Calculated properties

NbNi9Si2 (No. 123) / DFT-r2SCAN / energy above hull (E_hull): 21 meV per atom / cohesive energy per atom: 5.17 eV atom⁻¹ / total DOS at the Fermi energy: 0.33 per eV per atom / Sommerfeld constant without mass enhancement: 9.2 mJ/(mol K²) / mass density: 8.55 g cm⁻³
Nb8Fe (Fmmm) / DFT-r2SCAN / energy above hull (E_hull): 55 meV per atom / cohesive energy per atom: 6.19 eV atom⁻¹ / total DOS at the Fermi energy: 1.07 per eV per atom / Sommerfeld constant without mass enhancement: 22.68 mJ/(mol K²) / mass density: 8.53 g cm⁻³